{"formula": "Mg4CdTe5", "sg": "P3m1", "xc": "a fit to the RPA's screening (on r2SCAN's bands)", "reciprocal screening length [Å⁻¹]": 1.09}